Computed values

Task: estimate the r2SCAN result for a neutral nitrogen monovacancy (site 6 of 6) in GaAl3N3P (No. 8) (calculated in a cell of 32 atoms).
Answer: mean outward relaxation of the nearest neighbours around the defect -0.032 Å and largest displacement magnitude among host-lattice atoms 0.283 Å

Task: estimate the r2SCAN result for Hf2NiSi3 (No. 69).
Answer: occupation n_5d per Hf atom 3.3, centroid of the occupied Hf 5d PDOS (E_F = 0) -3.12 eV, occupation n_3d per Ni atom 8.9, centroid of the occupied Ni 3d PDOS (E_F = 0) -2.88 eV, occupation n_3p per Si atom 3.0 and centroid of the occupied Si 3p PDOS (E_F = 0) -4.76 eV

Task: estimate the r²SCAN+rVV10 result for C22H30NiS4 (No. 2).
Answer: electron DOS effective mass 6.7 m0, conduction-band effective DOS at 300 K 4.4e+20 per cm³, spacing of the two lowest CBs 1.12 eV, hole effective mass m_p* 7.7 m0, hole density-of-states effective mass 9.9 m0 and valence band effective density of states N_v at 300 K 7.8e+20 per cm³

Q: What does r2SCAN give for TiMoGeC3 (No. 156)?
A: The lowest optical phonon frequency at Γ (imaginary shown as negative) is 64.60 cm^-1.

Q: What does r²SCAN+rVV10 give for TlCu(SO4)(OH) (No. 11)?
A: The net spin moment is 0.00 μB/atom.

Q: What does r²SCAN+U+rVV10 give for HgMnTiI6 (No. 149)?
A: The net spin moment is 0.00 μB/atom.

Task: estimate the r²SCAN+rVV10 result for tetragonal ZnF2(110) on tetragonal LaOBr(001), coincidence cell 2.
Answer: W_sep 0.310 J/m^2, d_min (film–substrate) 2.36 Å and interfacial dipole energy 0.349 eV

Q: What does PBEsol give for CdSnSiO5 (No. 15) ([001] axis strained uniaxially by -0.8%) (remark: without LO-TO splitting)?
A: The top zone-centre optical mode is 929 cm^-1.

Task: estimate the r2SCAN result for CaTi2SnO6 (Amm2) (at 600 K).
Answer: third- to second-order force ratio F_3/F_2 in percent at classical thermal displacements 22, percentage of the inverse lifetime of heat-carrying phonons due to four-phonon collisions 10 and percentage of κ_lat carried by phonon coherences 25

Task: estimate the HSE06 + spin-orbit coupling result for valence-band holes in WSb2O6 (No. 2).
Answer: S (600 K, doping 1e+18 cm⁻³) 688 μV K⁻¹, S (600 K, doping 1e+19 cm⁻³) 490 μV K⁻¹, S (600 K, doping 1e+20 cm⁻³) 294 μV K⁻¹ and S (600 K, doping 1e+21 cm⁻³) 115 μV K⁻¹

Q: What does r2SCAN give for Sn-119 Moessbauer spectrometry of Gd3BiSn4O14 (No. 166)?
A: The mean IS (vs. CaSnO3 or SnO2) is 0.12 mm/s.

Task: estimate the r2SCAN result for ScCuSi2 (Cmcm).
Answer: compression modulus 119 GPa

Task: estimate the r²SCAN+DMFT at 600 K with U = 7.9 eV and a fixed double counting result for NdCo9Ga4 (I4/mcm) (u: 7.9, double counting: fixed, bands: r2scan, kelvin: 600) (remark: 4f levels left out).
Answer: DMFT magnetic-ion character of the band-edge states (lesser of the two edge values, 0 if there is no gap or a broad band defines it) 0.00 %

Q: What does r2SCAN give for CuAl5 (No. 123)?
A: The colour parameter L* is 93, the CIELAB a* is -2, the CIELAB yellow-blue coordinate b* is -2 and the chroma C* is 3.

Q: What does r2SCAN give for Mg2GeSe4 (Pnma) (at 600 K)?
A: The third- to second-order force ratio F_3/F_2 in percent at classical thermal displacements is 26, the percentage of the inverse lifetime of heat-carrying phonons due to four-phonon collisions is 11 and the percentage of κ_lat carried by phonon coherences is 21.

Q: What does r2SCAN give for LaMoO4Br (No. 7) (remark: signs depend on the cell's orientation)?
A: The piezoelectric matrix element e31 (stress-charge form) is -0.22 C/m², the piezoelectric matrix element e32 (stress-charge form) is -0.01 C/m², the piezoelectric matrix element e33 (stress-charge form) is 1.29 C/m² and the piezoelectric matrix element e35 (stress-charge form) is 0.00 C/m².

Task: estimate the vdW-DF-cx result for SnPtS2Se2 (No. 164).
Answer: calculated smallest valence-to-conduction band gap at the same k-point 1.202 eV

Q: What does HSE06 give for CsZnGaF6 (No. 74)?
A: The calculated E_g (direct) is 6.50 eV and the calculated band gap in the presence of spin-orbit coupling is 6.50 eV.

Task: estimate the r2SCAN result for Fe2IrPt (No. 139).
Answer: mean imaginary part of the interband dielectric function from 800 to 2500 nm 32

Q: What does HSE06 give for LaMgMnSnO6 (No. 7)?
A: The calculated energy band gap is 3.00 eV.

Task: estimate the r2SCAN result for ScSi4B18C (No. 12) (300 K).
Answer: median mean free path Λ of thermal energy carriers 99 nm, median v_g (heat carriers) 5.6 km/s and median phonon scattering time for heat-carrying modes 19 ps

Q: What does r2SCAN give for a substitutional cadmium impurity at the zinc site in KLiZnO2 (No. 12) (on 1 of 6 sublattice sites)?
A: The lattice parameter a is 10.86 Å, the b is 3.368 Å, the unit-cell edge length c is 8.268 Å, the ⟨d⟩ from the doped site to its 4 NNs is 2.188 Å and the volume change per atom is 2.744 %.

Q: What does MACE-MPA-0 (machine-learned potential) give for the (010) surface of Li2PbO3 (C2/c) (13.9 Å film)?
A: The surface energy σ is 1.37 J/m^2.

Q: What does r²SCAN+D3(BJ) give for Rh substituting for S (site 1 of 3) in V5S8 (C2/m) (1 in 16) (remark: doubtful: the run may have ended in a false, metastable or unconverged electronic or spin state)?
A: The total spin moment per cell is 17 μ_B and the highest spin moment of any atom is 1.952 μ_B.